Within LAK, BrOTi (#59) (remark: in its own antiferromagnetic order) is found to have a total magnetic moment per formula unit of 0.00 μ_B.
InBi (F-43m) was studied in r2SCAN+rVV10, where its total magnetic moment equals 0.00 μB per formula unit.
Fe3PtNi2 (P3m1) was studied in DFT-LDA (remark: another spin order may be lower), where its net moment per formula unit equals 8.90 μB.
Within r2SCAN+U, AgV2O5 (P21/c) is found to have a net moment per formula unit of 0.00 μB.